hexagonal Pm(0001)/perovskite lanthanum lutetium oxide (111) stack
functional: r2SCAN+rVV10
remark: this method failed a lab check: work of separation
work of interfacial separation: 1.65 J m-2

P42/mnm ZnF2(110) on F-43m CdTe(100), fit 2
functional: r2SCAN+rVV10
work of interfacial separation: 0.646 J m-2
smallest cross-interface atomic separation: 2.30 Å
interface dipole: 0.0122 eV

MoSi2-type TaNi2(110)/cubic magnesium selenide (100) stack
functional: r2SCAN+rVV10
remark: this method failed a lab check: work of separation
work of interfacial separation: 1.68 J m-2

pyrochlore gadolinium stannate (110)/perovskite gadolinium orthogallate (100) stack
functional: r2SCAN+rVV10
work of interfacial separation: 1.20 J m-2
smallest cross-interface atomic separation: 2.12 Å
interface dipole: -0.570 eV

niobium(110)/sodium tantalate (001) (orthorhombic perovskite type)
functional: r2SCAN+rVV10
remark: this method failed a lab check: a work of adhesion's change between two substrates
work of separation (WoS): 1.91 J m-2
work of adhesion (capped at twice the metal surface energy): 1.91 J m-2
contact angle θ: 103 °

marcasite-type nickel diantimonide (010)/tetragonal ditantalum silicide (101) stack
functional: r2SCAN+rVV10
work of interfacial separation: 2.34 J m-2
smallest cross-interface atomic separation: 2.37 Å
contact potential V_c: 0.64 eV

α-SeO2(100)/orthorhombic barium bromide (001) stack
functional: r2SCAN+rVV10
work of interfacial separation: 0.69 J m-2
smallest cross-interface atomic separation: 2.82 Å
interface dipole: 0.87 eV

hexagonal hafnium(10-11)/fcc gold(110) stack, coincidence cell 4
functional: r2SCAN+rVV10
work of interfacial separation: 4.20 J m-2
smallest cross-interface atomic separation: 2.67 Å
contact potential V_c: -1.16 eV

α-Th(100)/hexagonal boron nitride (0001) stack
functional: r2SCAN+rVV10
remark: this method failed a lab check: work of separation
work of interfacial separation: 0.35 J m-2

cubic PtAl(110)/hexagonal cadmium selenide (11-20) stack
functional: r2SCAN+rVV10
remark: this method failed a lab check: work of separation
work of interfacial separation: 1.18 J m-2

monoclinic bismuth vanadate (110)/monoclinic niobium pentoxide (001) stack
functional: r2SCAN+rVV10
work of interfacial separation: 0.901 J m-2
smallest cross-interface atomic separation: 2.02 Å
interface dipole: -1.20 eV

orthorhombic nickel monosilicide (011)/orthorhombic SrCaSn(100) stack, coincidence cell 4
functional: r2SCAN+rVV10
remark: this method failed a lab check: work of separation
work of interfacial separation: 1.73 J m-2

α-BiTaO4(010)/orthorhombic ruthenium diphosphide (010) stack
functional: r2SCAN+rVV10
work of interfacial separation: 0.50 J m-2
smallest cross-interface atomic separation: 2.95 Å
interface dipole: -1.13 eV

tetragonal nickel fluoride (101)/hexagonal barium nickelate (10-10) stack
functional: r2SCAN+rVV10
work of interfacial separation: 0.802 J m-2
smallest cross-interface atomic separation: 2.13 Å
interface dipole: 2.21 eV

cubic germanium(111)/chalcopyrite magnesium germanium arsenide (110) stack
functional: r2SCAN+rVV10
work of interfacial separation: 1.35 J m-2
smallest cross-interface atomic separation: 2.43 Å
interface dipole: 0.36 eV

cubic barium selenide (100)/zircon-type hafnium silicate (110) stack
functional: r2SCAN+rVV10
work of interfacial separation: 0.39 J m-2
smallest cross-interface atomic separation: 2.81 Å
interface dipole: -0.49 eV

antifluorite diiridium phosphide (100)/tetragonal BST50(110) [perovskite (100)] stack
functional: r2SCAN+rVV10
remark: this method failed a lab check: work of separation
work of interfacial separation: 3.24 J m-2

hexagonal Hf5Ge3(0001)/indium monoselenide (0001) (P63/mmc) stack
functional: r2SCAN+rVV10
remark: this method failed a lab check: work of separation
work of interfacial separation: 2.21 J m-2

cubic gallium arsenide (110)/trigonal silicon nitride (10-10) stack
functional: r2SCAN+rVV10
work of interfacial separation: 1.35 J m-2
smallest cross-interface atomic separation: 1.91 Å
interface dipole: 0.36 eV

orthorhombic calcium titanate (010)/α-B6O(01-12) stack
functional: r2SCAN+rVV10
work of interfacial separation: 2.49 J m-2
smallest cross-interface atomic separation: 1.43 Å

hexagonal magnesium(10-10)/trigonal dititanium oxide (01-11) stack
functional: r2SCAN+rVV10
work of interfacial separation: 1.89 J m-2
smallest cross-interface atomic separation: 2.25 Å
contact potential V_c: 0.107 eV

cubic indium oxide (110)/cubic boron nitride (110) stack
functional: r2SCAN+rVV10
work of interfacial separation: 2.13 J m-2
smallest cross-interface atomic separation: 1.48 Å
interface dipole: -2.15 eV

paraelectric barium aluminate (0001)/trigonal lanthanum oxide (0001) stack
functional: r2SCAN+rVV10
work of interfacial separation: 1.84 J m-2
smallest cross-interface atomic separation: 1.77 Å
interface dipole: -0.174 eV

tetragonal pentaniobium trisilicide (100)/ε-ZnO2H2(101) stack
functional: r2SCAN+rVV10
remark: this method failed a lab check: work of separation
work of interfacial separation: 1.84 J m-2

P-31m PbSb2O6(11-20) on P63/mmc MoTe2(0001)
functional: r2SCAN+rVV10
work of interfacial separation: 0.335 J m-2
smallest cross-interface atomic separation: 3.15 Å
interface dipole: 0.388 eV

orthorhombic strontium hafnate (001)/monoclinic lanthanum tantalate (100) stack
functional: r2SCAN+rVV10
work of interfacial separation: 1.27 J m-2
smallest cross-interface atomic separation: 2.39 Å
interface dipole: 0.0956 eV

trigonal titanium ditelluride (0001)/trigonal tellurium(10-10) stack
functional: r2SCAN+rVV10
remark: this method failed a lab check: work of separation
work of interfacial separation: 0.25 J m-2

I4/mmm In(001) on Pm-3m Mg3NF3(100)
functional: r2SCAN+rVV10
remark: this method failed a lab check: work of separation
work of interfacial separation: 0.556 J m-2

P4/mmm TiAl(001) on F-43m GaSb(100)
functional: r2SCAN+rVV10
remark: this method failed a lab check: work of separation
work of interfacial separation: 3.15 J m-2

tetragonal yttrium disilicide (001)/α-B6O(0001) stack
functional: r2SCAN+rVV10
remark: this method failed a lab check: work of separation
work of interfacial separation: 3.02 J m-2

orthorhombic Li2PdO2(001)/trigonal CaCd2P2(0001) stack
functional: r2SCAN+rVV10
work of interfacial separation: 0.932 J m-2
smallest cross-interface atomic separation: 2.35 Å
interface dipole: -0.984 eV

C2/m As2Te3(201) on Immm K2PtS2(011), fit 2
functional: r2SCAN+rVV10
work of interfacial separation: 0.262 J m-2
smallest cross-interface atomic separation: 3.29 Å
interface dipole: 1.08 eV